Computed values

Cu2Co (P-3m1) / HISS / magnetic moment 0.6 μB/atom
In5IrSc (P4/mmm) / DFT (r2SCAN) / wavelength at the reflectance minimum 500 nm / reflectance at the dip 50 %
ZnAu4Ti (C2/m) / DFT (r2SCAN) / Ti-3d N(EF) per eV per Ti atom 1.05 / Au-5d N(EF) per eV per Au atom 0.059 / Zn-3d N(EF) per eV per Zn atom 0.005
EuCsF3 (Pm-3m) / DFT (r2SCAN) / per-atom electron population of the occupied Cs(5p) states 5.9 / band center ε_5p − EF of occupied Cs states -11.92 eV / per-atom electron population of the occupied Eu(5d) states 0.7 / band center ε_5d − EF of occupied Eu states -8.00 eV / per-atom electron population of the occupied Eu(4f) states 6.9 / band center ε_4f − EF of occupied Eu states -0.16 eV
2H-MoS2, phosphorus-oxygen pair (P_{S}–O_{S}) / hybrid DFT (HSE06) / pair binding energy (p-type limit, EF = Ev, energy released on pairing) 0.11 eV / pair binding energy (EF = Ev + Eg/2, energy released on pairing) -0.02 eV / pair binding energy (n-type limit, EF = Ec, energy released on pairing) -0.02 eV / pair binding energy (neutral pair from neutral constituents, energy released on pairing) 0.11 eV
LaFe2C3 (Cmcm) / DFT (r2SCAN) / N(EF) 0.077 per eV per atom
RuTi2B2 (P4/mbm) / DFT (r2SCAN) / formation energy -1.0 eV per atom
PmBi2PuO8 (C2/m) / DFT (r2SCAN) / total mag. moment w/o 4f contribution 0.00 μB per formula unit